r²SCAN+rVV10 gives non-crystalline ZrLaTaHfOx (Zr:La:Ta:Hf = 45:23:18:14) (remark: a learned potential made the glass) a mass density of 6.717 g cm⁻³, an E-modulus of 105.021 GPa, a mean cationic coordination number ⟨CN⟩ of 6.541, a mean bond length of 2.203 Å and an energy of formation ΔE_f of -3.592 eV per atom.